Cs4 O5 Te1 in I4; DFT-HSE06; theoretical least direct gap: 3.48 eV; theoretical band gap with spin-orbit coupling: 3.48 eV; theoretical least direct gap with spin-orbit coupling: 3.48 eV
Pd2SnAs in P21/c, 119Sn Mössbauer spectrum; DFT-r2SCAN; isomer shift against CaSnO3 or SnO2 (Sn): 2.02 mm/s; quadrupole splitting (Sn): 0.74 mm/s; field gradient Vzz (Sn): -8.16 ×10²¹ V/m²; field gradient's asymmetry (Sn): 0.79
Ga1 Mn3 Pd12 in P4/mmm; DFT-r2SCAN; states at the Fermi level: 0.88 per eV per atom
GaAl2B2P5 in R3m; DFT-r2SCAN; density: 2.954 g/cm³; mean distance to the nearest neighbour: 2.141 Å; lattice constant a: 3.608 Å; lattice constant c: 44.91 Å; mean distance from the P site to its first shell of neighbours: 2.217 Å